Calculated properties

LaPdAuGe2 [I-4m2] / r²SCAN / shear modulus of elasticity: 42.7 GPa / elastic modulus (E): 113 GPa / Poisson's ratio (μ): 0.33 / density: 9.69 g/cc / bulk modulus (K): 107 GPa / universal anisotropy index (5G_V/G_R + K_V/K_R − 6): 0.36
LiGeNbO5 [Pnma] / r²SCAN / lattice vibrational free energy at 50 K: 73 meV/atom / lattice vibrational free energy at 100 K: 71 meV/atom / lattice vibrational free energy at 200 K: 63 meV/atom / lattice vibrational free energy at 298 K: 47 meV/atom / lattice vibrational free energy at 600 K: -36 meV/atom / lattice vibrational free energy at 1000 K: -200 meV/atom